Computed values

## orthorhombic Ca2Cu3 (No. 64)
r²SCAN results
unit cell volume (Z = 4): 395.8 Å³

## orthorhombic SrP6N12H4 (No. 42)
r²SCAN results
unit cell volume (92 atoms): 987.2 Å³

## cubic Cs2SrCaBr6 (No. 225)
r²SCAN results
unit cell volume: 1588 Å³
number of atoms in the cell: 40
volume per atom: 39.71 Å³

## tetragonal HfTiN2F2 (No. 115)
rVV10 results
unit cell volume: 65.99 Å³
number of atoms in the cell: 6
volume per atom: 11.00 Å³

## tetragonal NaLaS2 (No. 141)
r²SCAN results
unit cell volume: 408.8 Å³
number of atoms in the cell: 16

## Tl2Zr(PO4)2 (P-3)
r²SCAN results
unit cell volume (Z = 1): 220.9 Å³
volume per atom: 16.99 Å³

## CsCl-type RhAl
vdW-DF-cx results
unit cell volume (Z = 1): 26.44 Å³

## tetragonal CoPdN (No. 123)
r²SCAN results
unit cell volume (Z = 1): 31.92 Å³

## Mg2PSb3 (Cmc21)
PET-MAD-S 1.6 (machine-learned potential) results
unit cell volume: 742.6 Å³
number of formula units Z: 4

## Cd2SSe (Cm)
r²SCAN results
unit cell volume: 217.3 Å³
number of formula units Z: 2

## Pd2B (Pnnm)
SevenNet-l3i5 (machine-learned potential) results
unit cell volume: 77.98 Å³
number of atoms in the cell: 6

## trigonal Zr(HPO3)2 (No. 164)
r2SCAN+rVV10 results
unit cell volume (11 atoms): 135.6 Å³
volume per atom: 12.33 Å³

## orthorhombic Ta2Pd3 (No. 69)
r2SCAN+SOC results
unit cell volume: 317.2 Å³
number of formula units Z: 4

## monoclinic Cd2Hg2SeS3 (No. 5)
LDA results
unit cell volume: 405.6 Å³
number of atoms in the cell: 16

## ZrZn3 (Pm-3m)
MACE-MPA-0 (machine-learned potential) results
unit cell volume (4 atoms): 67.90 Å³

## monoclinic SnGe (No. 12)
MACE-MPA-0 (machine-learned potential) results
unit cell volume: 189.7 Å³
number of formula units Z: 4

## B1 KF
PBEsol results
unit cell volume: 148.2 Å³
number of atoms in the cell: 8

## tetragonal SrPbSi2O6 (No. 123)
MACE-MPA-0 (machine-learned potential) results
unit cell volume (Z = 1): 103.5 Å³
volume per atom: 10.35 Å³

## orthorhombic Zr2Os2Rh3B4 (No. 69)
r²SCAN results
unit cell volume: 572.4 Å³
number of formula units Z: 4

## orthorhombic Co5Au3 (No. 65)
r²SCAN results
unit cell volume (Z = 2): 219.0 Å³

## monoclinic CaNbO2N (No. 9)
r2SCAN+rVV10 results
unit cell volume (Z = 4): 251.6 Å³

## BaSrHgSn (F-43m)
r²SCAN results
unit cell volume: 563.0 Å³
number of formula units Z: 4

## CsAg2PS4 (C2/c)
r2SCAN+rVV10 results
unit cell volume: 802.2 Å³
number of formula units Z: 4

## PbF3 (P1)
r2SCAN+rVV10 results
unit cell volume: 109.5 Å³
number of atoms in the cell: 8

## tetragonal Mg2Zr2Au2AgZn (No. 115)
r2SCAN+SOC results
unit cell volume (8 atoms): 146.7 Å³

## monoclinic Fe5NiAs6 (No. 12)
r²SCAN results
unit cell volume (Z = 2): 352.1 Å³
volume per atom: 14.67 Å³

## IrRh3 (Pm-3m)
SOGGA results
unit cell volume: 53.95 Å³
number of atoms in the cell: 4

## LaThAs2 (P4/mmm)
r2SCAN+rVV10 results
unit cell volume: 111.8 Å³
number of atoms in the cell: 4
volume per atom: 27.94 Å³

## tetragonal MgZrRh (No. 129)
PET-OMat-S (machine-learned potential) results
unit cell volume (6 atoms): 110.4 Å³
volume per atom: 18.41 Å³

## L12 Au3Ag (No. 221)
PET-OMAD-S (machine-learned potential) results
unit cell volume: 67.39 Å³
number of atoms in the cell: 4
volume per atom: 16.85 Å³

## Zr6Ti12TaSbO40 (P2)
r²SCAN results
unit cell volume (Z = 1): 646.2 Å³

## ScNb2Mg (P4/mmm)
HSE06 results
unit cell volume: 77.80 Å³
number of atoms in the cell: 4